Simulation summary

Calculations on F-43m CdSe(110) on I-42d AgInSe2(110) with r2SCAN+rVV10 (remark: not checked against measurements) yield a valence band step from the substrate to the film of -0.41 eV and a conduction band step from the substrate to the film of 0.17 eV. With r2SCAN+rVV10 with HSE06 band edges, we obtain for the GeO2(10-11) [P3_121]/Na2HgO2(001) [I4/mmm] interface a valence band step from the substrate to the film of -1.32 eV and a conduction band step from the substrate to the film of 1.33 eV. Calculations on P-1 Te3SeO8(001) on Cmcm KCuO2(010) with r2SCAN+rVV10 with HSE06 band edges yield a valence band step from the substrate to the film of -1.82 eV and a conduction band step from the substrate to the film of -0.849 eV. With r2SCAN+rVV10, we obtain for F-43m ZnTe(110) on F-43m CuI(110) (remark: not checked against measurements) a valence band step from the substrate to the film of -0.40 eV and a conduction band step from the substrate to the film of -0.35 eV.